Calculated properties

| compound | space group | method | mean interband ε2 from 800 to 2500 nm |
|---|---|---|---|
| Pd₁₅InBi₄ | #123 | DFT (r2SCAN) | 33 |
| Nb4InC3 | P63/mmc | DFT (r2SCAN) | 23 |